Computed values

crystal & space group & case & theory & remark & result \\
\hline
KNbS$_2$ & #194 & K vacancy (VK), in the growth environment that most promotes this defect & r²SCAN with HSE06 band edges & Its formation energy is below zero at every Fermi level, so either the crystal takes up this defect in bulk, or a competing phase that would limit it isn't listed & formation energy with Fermi level in mid gap -0.99 eV \\
In$_3$GaO$_6$ & #206 & Cl on the O site (ClO), in the growth environment that most promotes this defect & r²SCAN with HSE06 band edges & further charges may be stable & formation energy with Fermi level at valence band top (charge 0) 2.01 eV \\